Calculated properties

Co2Si-type Pd2Sn / DFT (r2SCAN) / unit cell volume (Z = 4): 202.1 Å³ / volume per atom: 16.84 Å³